Computed values

We ran r²SCAN on GeVTe6 [C2] and found that its volume of the unit cell (16 atoms) is 582.7 Å³ and its volume per atom is 36.42 Å³.